DFT results

formula & symmetry & system & theory & remark & result \\
\hline
KSrAsO4·8H2O & I4_1md & mobile holes (h⁺) & HSE06 + SOC & The holes are so heavy that they may hop rather than move in bands, which the calculation assumes & Seebeck coefficient α for a doping density of 1e+18/cm³ at 300 K 746 μV/K; Seebeck coefficient α for a doping density of 1e+19/cm³ at 300 K 548 μV/K; Seebeck coefficient α for a doping density of 1e+20/cm³ at 300 K 350 μV/K; Seebeck coefficient α for a doping density of 1e+21/cm³ at 300 K 156 μV/K \\
InVO4 & Cmcm & +1.5% biaxial strain parallel to (100) & DFT (PBEsol) & - & min. optical phonon freq. at Γ (imag. as negative) 103.5 1/cm; average electronic part of the relative permittivity 4.135; polarization-averaged long-wavelength refractive index 2.033 \\
CaAl2SiO6 & Cc & Sn atom occupying an Al lattice site (6-fold site), 1 out of 8 & r2SCAN+rVV10 & - & calculated largest energy gap near the Fermi level 3.234 eV; calculated energy gap between occupied and unoccupied states 0.361 eV \\
BaGa2 & Imma & - & r2SCAN meta-GGA & - & bulk modulus 38 GPa \\
Hf4NbC5 & I4/m & - & r2SCAN meta-GGA & - & shear modulus of elasticity 205 GPa; E 487 GPa; Poisson ratio 0.19; volumetric mass density 11.8 g cm⁻³; bulk modulus (K) 260 GPa; universal anisotropy index A^U 0.01 \\
Sr2MnO3 & Immm & - & r2SCAN meta-GGA & - & volumetric mass density 5.229 g cm⁻³; mean nearest-neighbour distance 2.140 angstrom; unit cell dimension a 3.576 angstrom; b 3.894 angstrom; lattice constant c 12.69 angstrom; mean bond length between the Mn site and its 4 nearest neighbours 1.953 angstrom \\
AlSiTe & R-3m & - & r2SCAN + SOC & The undoped crystal's own electrons and holes change the coefficient by 10 μV/K or more up to 10¹⁸ per cm³ at 900 K, and the second set's often at heavier doping and lower temperature too. Those values hang on the gap, and on giving electrons and holes the same relaxation time. r2SCAN usually makes a gap too narrow. HSE06 gives these bands a gap of 1.44 eV & undoped electrical conductivity over relaxation time along the a axis at 600 K 0.00011 ×10¹⁸ per Ω m s; undoped electrical conductivity over relaxation time along the a axis at 900 K 0.0081 ×10¹⁸ per Ω m s; relaxation-time-normalized electrical conductivity of the undoped crystal parallel to the c axis at 600 K 0.00026 ×10¹⁸ per Ω m s; relaxation-time-normalized electrical conductivity of the undoped crystal parallel to the c axis at 900 K 0.017 ×10¹⁸ per Ω m s \\
HfMo2(111) [Fd-3m] on titanium(0001) [P6_3/mmc], coincidence cell 3 & - & - & r2SCAN+rVV10 & - & ideal work of separation 5.36 J/m2; shortest nearest-neighbour distance across the interface 2.60 angstrom; work function difference (HfMo2 minus Ti) 0.127 eV \\
BaCuZnGe2 & I-4m2 & - & r2SCAN meta-GGA & - & Vzz at the Ba nucleus 3.07 ×10²¹ V/m²; Ba-site field-gradient asymmetry parameter 0.00; magnitude of the Ba quadrupole coupling constant 17.5 MHz; frequency of the uppermost Ba NQR line 8.76 MHz; Vzz at the Cu nucleus -0.99 ×10²¹ V/m²; Cu-site field-gradient asymmetry parameter 0.00 \\
Nb5ZnB2 & I4/mcm & - & r2SCAN meta-GGA & - & ΔEf -0.41 eV atom⁻¹ \\
BeCdHgTe3 & P3m1 & - & MACE-MPA-0 (machine-learned potential) & - & ΔEf -0.25 eV atom⁻¹ \\
MgZnSn2As4 & I-4 & O on As's site, in the growth that favours it most & r2SCAN+rVV10 with HSE06 band edges & further charges may be stable & formation energy with the Fermi level at midgap 3.05 eV \\
HoGa2 & Imma & - & HSE06 hybrid DFT & - & ΔEf -0.69 eV atom⁻¹ \\
MgSb4Te7 & P-3m1 & - & r2SCAN+rVV10 & - & single-axis rms displacement u_rms (Mg, 298 K) 0.123 angstrom; single-axis rms displacement u_rms (Sb, 298 K) 0.122 angstrom; single-axis rms displacement u_rms (Te, 298 K) 0.108 angstrom \\
TiTa4Se2S6 & P6_3/mmc & double counting: fixed, bands: pbesol, kelvin: 600 & PBEsol+DMFT at 600 K with a fixed double counting & - & DMFT magnetic-ion character of the band-edge states (lesser of the two edge values, 0 if there is no gap or a broad band defines it) 0.00 % \\
Cu3ScS3 & R-3 & - & r2SCAN meta-GGA & - & magnitude of the Sc quadrupole coupling constant 3.61 MHz; frequency of the uppermost Sc NQR line 0.774 MHz; Vzz at the S nucleus 1.31 ×10²¹ V/m²; S-site field-gradient asymmetry parameter 0.39; magnitude of the S quadrupole coupling constant 2.19 MHz; frequency of the uppermost S NQR line 1.12 MHz \\
CaCrO(AsO4) & P2_12_12_1 & - & r2SCAN+U & - & Vzz at the Ca nucleus -5.50 ×10²¹ V/m²; Ca-site field-gradient asymmetry parameter 0.28; magnitude of the Ca quadrupole coupling constant 5.43 MHz; frequency of the uppermost Ca NQR line 1.15 MHz; Vzz at the Cr nucleus -11.0 ×10²¹ V/m²; Cr-site field-gradient asymmetry parameter 0.09 \\
YAgS2 & Pnma & - & r2SCAN meta-GGA & - & hole effective mass along [100] 0.53 m_e; hole effective mass along the b axis 0.73 m_e; c-axis hole mass mh,c 1.9 m_e \\
MgNiIr(211) slab & Imma & - & r2SCAN meta-GGA & - & E_surf 1.92 J/m2 \\
Pt2ZnGa4 & R-3m & - & r2SCAN meta-GGA & - & elastic stiffness C11 59.7 GPa; elastic stiffness C12 45.6 GPa; elastic stiffness C13 72.0 GPa; elastic stiffness C33 219 GPa; elastic stiffness C44 13.8 GPa \\
amorphous Ti75Bi25 oxide & - & - & r2SCAN+rVV10 & a learned potential made the glass & specific mass 5.44 g cm⁻³ \\
Fe6Al2C & Fm-3m & - & r2SCAN meta-GGA & - & volumetric mass density 6.42 g cm⁻³; decomposition energy ΔEd (compound minus competing phases) 141 meV/atom; atomization energy per atom 4.78 eV atom⁻¹; total density of states (TDOS) at EF 0.59 per eV per atom \\
VW3B4 & Pmm2 & - & r2SCAN meta-GGA & - & N(EF) with SOC 0.40 per eV per atom; cohesion energy calculated with SO coupling 7.04 eV atom⁻¹ \\
HgCoBr4 & P-42c & - & HSE06 hybrid DFT & - & maximum absolute local magnetic moment on Co (atomic-sphere integration) 2.62 μ_B \\
Li7N2H & R-3m & - & r2SCAN meta-GGA & - & E_hull 35 meV/atom; atomization energy per atom 2.71 eV atom⁻¹; volumetric mass density 1.21 g cm⁻³ \\
Rb2ZnO2 & Ibam & - & r2SCAN meta-GGA & - & me* along c 0.33 m_e; electron effective mass along [100] 0.34 m_e; electron effective mass along b 0.39 m_e \\
Y3Ag2In(110) slab & P4/mmm & slab thickness = 10.2 Å & r2SCAN meta-GGA & - & calculated VBM–CBM gap 0.00 eV \\
LiVF6 & C2/m & uniaxial strain ∥ [001]: -1.2% & r2SCAN meta-GGA & - & min. optical phonon freq. at Γ (imag. as negative) -38.07 1/cm; average electronic part of the relative permittivity 2.444; polarization-averaged long-wavelength refractive index 1.563 \\
C12H14N2O10U & P-1 & - & r2SCAN + SOC & - & r2SCAN band gap with spin-orbit coupling 2.18 eV \\
Ni3RhSe4 & P-43m & - & r2SCAN meta-GGA & - & mean Bader atomic volume of nickel 12.3 Å3; mean Bader atomic volume of rhodium 15.9 Å3; mean Bader atomic volume of selenium 23.0 Å3 \\
CuZn2GaTe4 & I-42m & +1.6% biaxial strain in the (100) plane, other dimensions held & HSE06 hybrid DFT & - & min. optical phonon freq. at Γ (imag. as negative) 59.29 1/cm \\
BaCaGeSe4 & P2_1/m & - & r2SCAN+rVV10 & - & E_hull 31 meV/atom; atomization energy per atom 4.27 eV atom⁻¹; volumetric mass density 4.73 g cm⁻³ \\